DFT results

HSE06 run on CoNi2Li3O6 [C2/m, no. 12] finished: calculated minimum direct band gap = 2.19 eV
r2SCAN+rVV10 run on AcLiI4 [C2/m, no. 12] finished: density of states effective mass of holes = 3.1 m₀, effective DOS N_v (T = 300 K) = 1.4e+20 cm⁻³, splitting of the top two valence bands = 0.25 eV
HSE06 with spin–orbit coupling run on WO2F2 [Pmc21, no. 26], p-type conduction finished: (S²σ/τ)_max at T = 300 K = 9.6 ×10¹⁰ W/(m K² s), (S²σ/τ)_max at T = 600 K = 19 ×10¹⁰ W/(m K² s), (S²σ/τ)_max at T = 900 K = 27 ×10¹⁰ W/(m K² s)
r2SCAN run on Ga2CuHf [Cmcm, no. 63] finished: spectral reflectance R(λ) at 450 nm = 51 %, spectral reflectance R(λ) at 550 nm = 48 %, spectral reflectance R(λ) at 633 nm = 51 %, spectral reflectance R(λ) at 650 nm = 52 %
r2SCAN+rVV10 run on SrSn2Br6·5H2O [C2/c, no. 15] finished: average volume per atom = 16.5 Å^3/atom
r2SCAN with spin–orbit coupling run on MgGe2Se3 [Immm, no. 71], mobile electrons (remark: The undoped crystal's own electrons and holes change the coefficient by 10 μV/K or more up to 10¹⁹ per cm³ at 900 K, and the second set's often at heavier doping and lower temperature too. Those values hang on the gap, and on giving electrons and holes the same relaxation time. r2SCAN usually makes a gap too narrow. HSE06 gives these bands a gap of 0.88 eV) finished: thermoelectric power at 300 K and a carrier density of 1e+18 cm⁻³ = -471 μV/K, thermoelectric power at 300 K and a carrier density of 1e+19 cm⁻³ = -287 μV/K, thermoelectric power at 300 K and a carrier density of 1e+20 cm⁻³ = -145 μV/K, thermoelectric power at 300 K and a carrier density of 1e+21 cm⁻³ = -53 μV/K
r2SCAN+U run on NpTl2O2Cl4 [C2/m, no. 12] finished: magnitude of the Np spin magnetic moment with spin-orbit coupling = 0.74 μB, net spin magnetic moment including spin–orbit interaction = 0.92 μB per formula unit
HSE06 run on monoclinic HfO2 [P21/c], S on O's site next to Zr on Hf's site (remark: S_O–Zr_Hf(+6) has rearranged away from the named sites; S_O–Zr_Hf(+6) may not be converged) finished: net spin moment at charge +6 = 0 μB
r2SCAN+rVV10 run on C18H13BrN2O2 [Pc, no. 7] finished: hole effective mass along the b axis = 1.8 m₀, hole eff. mass (a direction) = 4.9 m₀
r2SCAN+rVV10 run on anti-Ruddlesden–Popper Bi2Ca4O finished: d_NN(Ca–O) = 2.36 Å, d_NN(Ca–Bi) = 3.22 Å
r2SCAN+D3(BJ) run on BCl3 [P63/m], at 1 GPa finished: minimum optical phonon frequency ω_min at the Γ point (imaginary modes negative) = 54.35 cm-1
HSE06 run on orthorhombic SiSe2, bromine replacing selenium finished: charge-state transition level (0/+1) referenced to the VBM = 1.60 eV, charge-state transition level (0/+1) under the CBM = 1.10 eV, charge-state transition level (-1/0) referenced to the VBM = 2.04 eV, charge-state transition level (-1/0) under the CBM = 0.66 eV
PBEsol run on ordered Hf0.5Ti0.5B2 [Immm, no. 71] (remark: without LO-TO splitting) finished: highest-frequency Γ mode without LO–TO splitting = 867 cm-1
r2SCAN run on Pu3CuRb2O12 [P-1, no. 2] finished: E_hull = 71 meV atom⁻¹, cohesive energy per atom = 4.95 eV/atom, crystal density = 6.26 g/cm³, E_form (SOC) = -2.308 eV/atom
r2SCAN run on orthorhombic RuScSi finished: principal EFG component V_zz at the Sc site = -1.39 ×10²¹ V/m², scandium electric field gradient (EFG) asymmetry parameter = 0.53, Sc quadrupolar coupling constant C_Q (absolute value) = 7.42 MHz, highest nuclear quadrupole resonance frequency of scandium = 1.54 MHz, principal EFG component V_zz at the Ru site = 4.04 ×10²¹ V/m², ruthenium electric field gradient (EFG) asymmetry parameter = 0.31
SevenNet-0 (machine-learned potential) run on AlRuO3 [R-3, no. 148] finished: average volume per atom = 9.8 Å^3/atom